{"compound": "sodium gallium molybdenum fluoride (Na2GaMoF8)", "space_group": "Cmmm", "method": "r2SCAN+U", "total magnetic moment [μB per formula unit]": 3.0}
{"compound": "AcS", "space_group": "Fm-3m", "method": "DFT-PBE", "total magnetic moment [μB per formula unit]": 0.00}